Computed values

| Crystal | Symmetry | Theory | Remark | Total spin moment [μB per formula unit] |
|---|---|---|---|---|
| Sr2ZnNi2(PO4)4 | P1 | r²SCAN+U | - | 2.0 |
| CrMnO4 | #65 | DFT (PBE) | other calculations of this phase find no net moment | 0.95 |
| grattarolaite (Fe3PO7) | - | DFT (PBEsol) | not the ground state | 15.00 |
| Nb3Co2In3 | #189 | v2-sregTM | another spin order may be lower | 2.11 |
| Co2PtNi4 | #44 | AM05 | another spin order may be lower | 6.33 |
| ScMnGe | #62 | r²SCAN+rVV10 | not the ground state | 3.57 |
| WMo3 | Fm-3m | DFT-LDA | - | 0.00 |
| Pb2(PF6)F3 | #150 | r²SCAN+rVV10 | - | 0.00 |
| La3AlSn3 | C2/m | r2SCAN meta-GGA | - | 0.50 |
| RhIr(CN)4 | #87 | r²SCAN+rVV10 | - | 0.00 |
| Sm2Te3 | #62 | r2SCAN meta-GGA | 4f moments left out | 0.00 |
| Zr5Au3 | P4/mmm | r2SCAN meta-GGA | the magnetic order is undecided | 1.22 |
| HfMoSn2Se8 | C2/m | rVV10 | not the ground state | 1.17 |
| Cu2SiTe2Se | Cmc21 | r²SCAN+rVV10 | - | 0.00 |
| FeCo4Al3 | #123 | r2SCAN meta-GGA | the magnetic order is undecided | 5.45 |
| natalyite (NaVSi2O6) | - | r²SCAN+D3 | in its own antiferromagnetic order | 0.00 |